Computed values

PET-OMat-S (machine-learned potential) gives FeVF$_{6}$ (space group Fm-3m, no. 225) (remark: not the ground state) a volume of 15.1 Å³/atom.